DFT results

Task: estimate the r2SCAN result for orthorhombic antimony(III) oxyfluoride [Pna2₁].
Answer: unit cell volume (Z = 4) 214.4 Å³ and volume per atom 17.87 Å³

Task: estimate the r2SCAN result for monoclinic InCaSrNaO₄ [P2/m].
Answer: volume of the conventional unit cell 109.3 Å³, number of formula units Z 1 and volume per atom 13.66 Å³

Task: estimate the r2SCAN result for trigonal AlLuCO [P3̄m1].
Answer: unit cell volume (16 atoms) 203.0 Å³

Q: What does r2SCAN+rVV10 give for Ti₂NCl₂ MXene?
A: The unit cell volume is 75.65 Å³ and the number of formula units Z is 1.